Q: What does r2SCAN with HSE06 band edges give for a Pm-on-Hg substitution (Pm$_\text{Hg}$) in MgHgZn$_{2}$S$_{4}$ (I-42m) (in the growth that favours it most) (remark: further charges may be stable)?
A: The defect formation energy at mid-gap is 1.33 eV.